Computed values

tetragonal PtAu₂Zn (space group P4/mmm) / r²SCAN (remark: metallic, and in good metals electrons carry most of the heat) / electronic contribution to the thermal conductivity (WF law, PBEsol, 300 K): 74 W/m-K / B/G ratio: 3.25 / speed of sound (longitudinal): 3.82 km s⁻¹ / shear-wave speed cs: 1.79 km s⁻¹ / average speed of sound: 2.01 km s⁻¹ / TD: 238 K / minimum lattice contribution to the thermal conductivity: 0.65 W/m-K
orthorhombic ordered Mg₀.₅Cd₀.₅Te (space group Pmn2₁) / r2SCAN+rVV10 and r2SCAN (remark: signs depend on the cell's orientation) / piezoelectric constant d15: -9.2 pC/N / piezoelectric constant d24: -9.6 pC/N / piezoelectric constant d31: -2.9 pC/N / piezoelectric constant d32: -2.5 pC/N / piezoelectric constant d33: 4.8 pC/N
orthorhombic ZnSb (space group Pbca), on the r2SCAN structure / QSGW / calculated smallest direct band-gap energy Eg,dir: 1.00 eV
orthorhombic Mg₆ZnAl (space group Cmmm), Cmmm order / PBEsol / average volume per atom: 20 Å3/atom
orthorhombic HfWCr (space group Imma) / r²SCAN / D(EF) with spin-orbit interaction: 0.41 per eV per atom / cohesive energy per atom with spin-orbit coupling (SOC): 5.72 eV atom⁻¹
tetragonal LaW₂Si₂C (space group P4/mmm) / r²SCAN / N(E) within ~0.4 eV of EF: 0.394 states/eV per atom
trigonal La₆ZnGe₂S₁₄ (space group P3) / r2SCAN shifted to the HSE06 gap / energy at which direct absorption first reaches 1 per micrometre: 3.22 eV / calculated optical absorption onset relative to Eg: 0.37 eV / energy at which direct absorption first reaches 10 per micrometre: 3.50 eV / linear absorption coefficient (direct transitions, 589 nm): 0.00 per μm / η_max of an ideal 0.5 μm thick solar cell (direct transitions only): 2.9 %
rhombohedral InSbTe₃ (space group R3m) / r2SCAN + SOC (remark: The undoped crystal's own electrons and holes change the coefficient by 10 μV/K or more up to 10¹⁹ per cm³ at 300 K, up to 10²⁰ at 600 K and up to 10²⁰ at 900 K, and the second set's often at heavier doping and lower temperature too. Those values, of which some even have their sign reversed, hang on the overlap, and on giving electrons and holes the same relaxation time. r2SCAN can close a real gap. HSE06 gives these bands a gap of 0.12 eV) / undoped a-axis Seebeck coefficient at room temperature: -57 μV K⁻¹ / undoped a-axis Seebeck coefficient at 600 K: -62 μV K⁻¹ / undoped a-axis Seebeck coefficient at 900 K: -46 μV K⁻¹ / thermopower S (undoped, c direction, 300 K): -107 μV K⁻¹ / thermopower S (undoped, c direction, 600 K): -130 μV K⁻¹ / thermopower S (undoped, c direction, 900 K): -124 μV K⁻¹
monoclinic Cu₂CoF₉ (space group C2/m) / HSE06 / calculated smallest direct band-gap energy Eg,dir: 2.83 eV
BaSnF6 (space group R-3), electrons / r2SCAN + SOC / S (300 K, doping 1e+18 cm⁻³): -437 μV K⁻¹ / S (300 K, doping 1e+19 cm⁻³): -244 μV K⁻¹ / S (300 K, doping 1e+20 cm⁻³): -86 μV K⁻¹ / S (300 K, doping 1e+21 cm⁻³): -20 μV K⁻¹
weberite-type Sm₃TaO₇ (space group Cmcm) / r²SCAN (remark: has imaginary modes) / optical dielectric constant: 4.37 / index of refraction (n): 2.09 / double refraction: 0.038 / normal-incidence reflectivity from ε∞: 0.125 / high-frequency polarizability α∞: 19.4 Å³ per formula unit / highest longitudinal-optic (LO) polar mode frequency: 699 cm^-1
rutile SnO₂ (space group P4₂/mnm), titanium dopant on a tin site, in the growth that favours it most / r2SCAN with HSE06 band edges / ΔEf(q = +2) with the Fermi energy at the VBM: 0.22 eV / ΔEf(q = +1) with the Fermi energy at the VBM: 0.01 eV / ΔEf(q = 0) with the Fermi energy at the VBM: 0.36 eV